According to PET-OMat-S (machine-learned potential), CoCu8 (I4/mmm) has a lowest optical phonon frequency at Γ (imaginary shown as negative) of 145.8 1/cm.

According to r2SCAN+D3(BJ), VSnS3Se (P3m1) has a lowest optical phonon frequency at Γ (imaginary shown as negative) of -64.70 1/cm.